According to r²SCAN, Ba2PbCeO6 (P21/c, no. 14) has an electric field gradient V_zz at Ce of -2.40 ×10²¹ V/m² and a η of the EFG at Ce of 0.91.

At the r²SCAN level, BaP2O6 (P212121) shows a shear elastic modulus of 27.0 GPa, a tensile modulus of 68.3 GPa, a Poisson's ratio of 0.27, a ρ of 3.88 g/cm3, a bulk modulus B of 47.3 GPa and a universal anisotropy factor A_U of 0.69. In experiments on BaP2O6 (amorphous), the density is 3.66 g/cm³ (melt-quenched glass).

At the r²SCAN+rVV10 level, BiNiO2F (Cc) shows an average volume per atom of 12.7 Å3/atom.

According to r²SCAN+rVV10, HfTa2Se4S2 (Pm, no. 6) has a mean net atomic charge of Hf from Bader analysis of 2.11 e, a mean net atomic charge of Ta from Bader analysis of 1.66 e, a mean net atomic charge of Se from Bader analysis of -0.82 e and a mean net atomic charge of S from Bader analysis of -1.07 e.

At the r²SCAN with spin–orbit coupling level, electrons in the conduction band of cubic rubidium hexafluorotitanate(IV) (remark: The electrons are so heavy that they may hop rather than move in bands, which the calculation assumes) shows a S (300 K, doping 1e+18 cm⁻³) of -863 μV/K, a S (300 K, doping 1e+19 cm⁻³) of -665 μV/K, a S (300 K, doping 1e+20 cm⁻³) of -466 μV/K and a S (300 K, doping 1e+21 cm⁻³) of -267 μV/K.

At the r²SCAN+D4 level, a (001)-oriented GaGe2Si15Te2 surface (Cmc21, no. 36) shows a γ_surf of 0.10 J/m².

According to r²SCAN+rVV10, YbIn2Se4 (Cccm) has an electric field gradient V_zz at In of -8.77 ×10²¹ V/m², a η of the EFG at In of 0.75, an In quadrupolar coupling magnitude of 164 MHz and a highest pure quadrupole resonance frequency of indium of 26.0 MHz.

At the r²SCAN level, CrON (C2/m) (at 600 K) shows a lattice component of thermal conductivity (κ_l) of 16 W/mK, a lattice thermal conductivity without isotope scattering of 16 W/mK, a lattice thermal conductivity at a grain size of 100 nm of 12 W/mK, a thermal diffusivity of the lattice of 3.6 mm²/s, a C_V per unit volume of 4.36 MJ/(m³ K) and an anharmonic linewidth/frequency (heat-capacity-weighted, %) of 1.6.

At the r²SCAN+rVV10 level, C13H13NOS (Pc, no. 7) shows a conduction-band density-of-states effective mass of 2.8 m₀, a conduction-band effective DOS at room temperature of 1.2e+20 per cm³, an E_CB2 − E_CB1 of 0.06 eV, a m_h* of 8.2 m₀, a DOS effective mass m*_DOS (holes) of 7.3 m₀ and a N_v at room temperature of 5e+20 per cm³.

At the HSEsol level, Cu2AlBSe4 (I-4, no. 82) (+1.5% uniaxial strain along [001]) shows a calculated E_g^dir of 2.669 eV, an E(ε) − E(0) of 0.957 meV atom⁻¹ and a uniaxial stress σ (positive in tension) of 1.106 GPa.

According to SG4, Ba4GeTeIBr (P2/m, no. 10) has a Debye temperature Θ_D from the average sound velocity of 154.6 K.

At the N12 level, the (001) surface of TiMo6 (Fmmm) (15.4 Å film) (remark: doubtful: it includes the strain energy of another functional's geometry) shows a γ_surf of 3.12 J/m².

At the r²SCAN level, Sc3InO (Pm-3m, no. 221) shows a resistivity ρ at 300 K of 33.0 μΩ·cm.

According to r²SCAN+rVV10, Rb4ScPu3S8 (R-3m, no. 166) has an electron effective mass m* of 9.30 m₀.

According to r²SCAN, low-temperature monoclinic barium bismuth oxide (P21/c, no. 14) has a Froehlich coupling parameter of the electron polaron of 0.824, a polaron binding energy E_pol (electron) of 38 meV, an electron effective mass including polaronic renormalisation of 0.29 m₀ and an average LO phonon energy of 45 meV.

According to r²SCAN with spin–orbit coupling, TiV3Se8 (R-3m, no. 166) has an anisotropy constant K of -0.18 MJ/m³, a MCA energy of -0.094 meV per magnetic atom and a μ₀M_spin of 0.16 T.

At the r²SCAN level, Sc2Pd2Ga3Ge (Cm, no. 8) shows a ρλ along the worst axis of 44.7 ×10⁻¹⁶ Ω m².

According to r²SCAN with HSE06 band edges, an Y3Si5/InP(110) Schottky contact (remark: this method failed a lab check: a barrier's change between two contacts on one III–V crystal; this method failed a lab check: a barrier's change between two nitrides or other such compounds on Si or Ge) has a Φ_Bn of -0.07 eV and a Φ_Bp of 1.41 eV.

At the HSE06 level, Rb2P3 (Fmmm, no. 69) shows a calculated smallest valence-to-conduction band separation at the same k-point of 1.35 eV and a bandgap calculated with spin–orbit coupling (SOC) of 1.35 eV.

According to mBEEF, Mn4VPtC2 (Immm, no. 71) has a density of states within about 0.2 eV of the Fermi energy of 0.996 states/eV per atom.

At the r²SCAN level, Ca4Cu3Zn (Pmm2, no. 25) (remark: metallic, and in good metals electrons carry most of the heat) shows an electronic part of the thermal conductivity at room temperature derived from the electrical resistivity via the W–F law of 43 W/mK, a bulk-to-shear modulus ratio of 2.25, a longitudinal sound velocity v_L of 4.12 km s⁻¹, a shear wave velocity of 2.18 km s⁻¹, a mean sound velocity v_m of 2.43 km s⁻¹, a Debye temperature of 250 K and a theoretical minimum κ_L of 0.56 W/mK.

At the r²SCAN with HSE06 band edges level, the N_S defect in Ag2Ga2SeS3 (C2, no. 5) (site 2b at 0 0.27 0.5, in the growth that favours it most) (remark: further charges may be stable) shows an E_f(q = -1, E_F = E_VBM) of 3.42 eV.

According to HSE06, Li2MnGeSe4 (I-42m, no. 121) has a calculated electronic band gap of 2.28 eV.

According to r²SCAN, the V_F^{0} defect in ZnPtF6 (R-3, no. 148) (F-rich) has an unrelaxed defect formation energy of 3.95 eV and a variation of the total magnetic moment of 1 μB.